First-principles data

With r2SCAN, we obtain for tetragonal Hf2TiSiO8 in I-4m2 an average linear thermal expansion coefficient at 300 K of 2.839 ×10⁻⁶ K⁻¹, an average Grüneisen parameter at 300 K of 0.752, a C_P(T = 300 K) of 211.8 J/(mol K) and a 298.15 K entropy of 208.3 J/(mol K).
Calculations on zinc-blende CdSe in F-43m with r2SCAN yield an average linear thermal expansion coefficient at 300 K of 4.473 ×10⁻⁶ K⁻¹, an average Grüneisen parameter at 300 K of 0.508, a C_P(T = 300 K) of 48.24 J/(mol K) and a 298.15 K entropy of 85.92 J/(mol K). Experiment gives CdSe (P63mc) a linear thermal expansion coefficient of 3.8 10⁻⁶/K (300 K) and a heat capacity of 48.8 J/(mol K) (300 K). Experiment gives CdSe (α, P63mc) a standard entropy of 86.3 J/(mol K) (298.15 K, emf).
Calculations on antiperovskite Sc3SnC with PBEsol yield an average linear thermal expansion coefficient at 300 K of 8.203 ×10⁻⁶ K⁻¹, an average Grüneisen parameter at 300 K of 1.337, a C_P(T = 300 K) of 110.25 J/(mol K) and a 298.15 K entropy of 128.50 J/(mol K).
With PET-OMAD-S (machine-learned potential), we obtain for strontiofluorite (SrF2) an average linear thermal expansion coefficient at 300 K of 18.76 ×10⁻⁶ K⁻¹, an average Grüneisen parameter at 300 K of 1.748, a C_P(T = 300 K) of 70.14 J/(mol K) and a 298.15 K entropy of 82.71 J/(mol K). As measured, it has a linear thermal expansion coefficient of 18 10⁻⁶/K (fluorite, 300 K), a Grüneisen parameter of 1.62 (fluorite, thermal expansion data), a heat capacity of 69.9 J/(mol K) (295 K) and a standard entropy of 82.1 J/(mol K) (298 K).